Crystal, Space group, System, Method, Remark, Result
tetragonal ZrRh4Zn2Ga, P4/mmm, -, r2SCAN, -, V/N 14.3 Å³/atom
LiHF2, R-3m, -, PBEsol, doubtful: two programs disagree under PBEsol, static k value 8.4
orthorhombic Sc2Pd3, Cmcm, -, r2SCAN, -, net spin moment 0.00 Bohr magnetons per atom
TiTe5, Cmcm, -, r2SCAN+D4, -, sliding energy barrier 2.94 meV Å⁻²; sliding barrier ΔE_slide (larger value if there are two inequivalent gaps) 2.94 meV Å⁻²
Sc2S3-type Lu2Se3, -, -, r2SCAN+rVV10, -, max. phonon frequency 224 cm-1; frequency of the highest longitudinal optical (LO) mode at the Γ point 224 cm-1; mean vibrational frequency 130 cm-1; first-moment Debye temperature 249 K; largest phonon band gap 0 cm-1; zero-point energy correction 24.1 meV/atom
tetragonal Y2Pt4CuP3, P-4m2, -, r2SCAN, -, "intraband plasma frequency 3.85 eV; RMS Fermi velocity 4.70 ×10⁵ m/s; interconnect figure of merit ρλ 16.5 ×10⁻¹⁶ Ω m²; ħω_p,min 2.57 eV; largest intraband plasma frequency 4.35 eV; electrical resistivity times electron mean free path (ρ·λ) for transport along the best axis 12.9 ×10⁻¹⁶ Ω m²"
triclinic BaCaHgP2, P1, "64% unlike-species pairs, P1 ordering", PBEsol, -, formation energy per atom -0.85 eV/atom
tetragonal Fr2IrF6, I4/mmm, -, r2SCAN, -, E_hull 0.0 meV/atom; mass density 6.34 g/cc; formation energy with SOC -2.427 eV/atom